Calculated properties

According to r2SCAN, AlIn3As4 [P-43m] has a cell volume of 215.5 Å³, a number of formula units Z of 1 and a volume per atom of 26.94 Å³.
According to r2SCAN, Ni6PtSb [Fm-3m] has a unit cell volume of 393.6 Å³ and a number of formula units Z of 4.
At the r2SCAN level, YTe [P-6m2] shows a conventional cell volume of 59.16 Å³, a number of formula units Z of 1 and a volume per atom of 29.58 Å³.
According to HSE06, Y4Co4Ga [C2/m] (remark: doubtful: it relaxed to a cell whose proportions differ from the given one's by over 8%) has a unit cell volume (18 atoms) of 337.8 Å³.
At the SCAN level, ScNbO4 [P-4m2] shows a conventional cell volume (6 atoms) of 63.24 Å³.
According to r2SCAN, Pb5S2SeTe2 [C2/m] has a unit cell volume of 606.4 Å³ and a number of atoms in the cell of 20.
According to r2SCAN, NbMnAuSnSi [P21/m] has a volume of the unit cell of 173.5 Å³ and a number of formula units Z of 2.
At the PBE level, tetragonal PbTiO3 [P4mm] shows a unit cell volume of 70.18 Å³ and a number of formula units Z of 1.
According to r²SCAN+rVV10, NiV2Br6 [Pnnm] has a volume of the unit cell of 423.7 Å³, a number of formula units Z of 2 and a volume per atom of 23.54 Å³.
According to B3LYP, Nb6As2S7 [P-62m] has a volume of the unit cell of 284.1 Å³ and a number of atoms in the cell of 15.
According to PBEsol, Y4SbP2Se [P2/m] has a volume of the unit cell (8 atoms) of 191.0 Å³.
According to HISS+SOC, LaGaSe2 [P21] has a unit cell volume of 200.3 Å³ and a number of formula units Z of 2.
According to HSE06, SrHgSb2O7 [P4122] has a unit-cell volume of 576.4 Å³, a number of formula units Z of 4 and a volume per atom of 13.10 Å³.
According to PBEsol, Ca3MgAsSe2Cl [Immm] has a cell volume V (16 atoms) of 384.5 Å³ and a volume per atom of 24.03 Å³.
At the PBEsol level, WMo2Ru [Fm-3m] shows a volume of the unit cell of 240.8 Å³, a number of atoms in the cell of 16 and a volume per atom of 15.05 Å³.
According to PET-MAD-S 1.6 (machine-learned potential), Mg2Pt6C [Fm-3m] has a conventional cell volume (Z = 4) of 530.3 Å³.
At the RPBE level, Cs2Ag2TiS4 [P42/mcm] shows a unit-cell volume (Z = 2) of 565.0 Å³ and a volume per atom of 31.39 Å³.
At the r2SCAN level, TcNi [P4/mmm] shows a cell volume of 24.66 Å³, a number of formula units Z of 1 and a volume per atom of 12.33 Å³.
At the HSE12 level, Cd4STe3 [P3m1] shows a conventional cell volume (8 atoms) of 261.2 Å³.
At the HSE06 level, SrGa4O7 [C2/c] shows a unit cell volume of 686.9 Å³ and a number of atoms in the cell of 48.
According to PBEsol, Rh7Pt [Immm] has a volume of the unit cell of 219.0 Å³ and a number of atoms in the cell of 16.
According to PBEsol, AuCu3-type ScIn3 [Pm-3m] has a unit-cell volume (Z = 1) of 88.12 Å³.
At the r2SCAN level, BaSrZn2Sn2 [P-3m1] shows a volume of the conventional unit cell (6 atoms) of 179.4 Å³.
According to PBEsol, Ag5Cu3 [P4/mmm] has a cell volume V (8 atoms) of 117.4 Å³ and a volume per atom of 14.67 Å³.